LDA gives trigonal Li7Pt2 [P-31m] a conventional cell volume (Z = 1) of 129.2 Å³.
r2SCAN predicts that Tl4Cr2F2ICl5 [C2/m] has a unit-cell volume (Z = 2) of 735.7 Å³.
r2SCAN predicts that monoclinic sodium nitrate [C2/c] has a volume of the unit cell (20 atoms) of 254.6 Å³.
PBEsol predicts that HoRhIn [P-62m] has a unit-cell volume (9 atoms) of 182.2 Å³.
PBE0 gives triclinic Ba23CuO30Sr6 [P1] a cell volume of 1214 Å³, a number of formula units Z of 1 and a volume per atom of 20.24 Å³.
LDA gives Ge4S2SeTe [Pmmm] a unit cell volume of 168.0 Å³ and a number of formula units Z of 1.
PBEsol+U gives hexagonal AuCuGa2O4 [P-6m2] a cell volume V (Z = 1) of 91.48 Å³ and a volume per atom of 11.44 Å³.
HSEsol predicts that orthorhombic NbPd4Ta [Cmmm] has a unit cell volume of 184.4 Å³, a number of formula units Z of 2 and a volume per atom of 15.36 Å³.
SOGGA11 gives rhombohedral Au3BiNa2RbSb [R3m] a cell volume (hexagonal axes) of 697.4 Å³, a number of formula units Z of 3 and a volume per atom of 29.06 Å³.
r2SCAN gives triclinic AgCuO8Pu2 [P-1] a unit-cell volume (12 atoms) of 154.8 Å³.
LDA gives LaY2RhPd2Al3 [Amm2] a unit cell volume (18 atoms) of 348.0 Å³ and a volume per atom of 19.33 Å³.
OFR2 gives orthorhombic O6PbSnTi2 [Amm2] a unit-cell volume (20 atoms) of 261.5 Å³.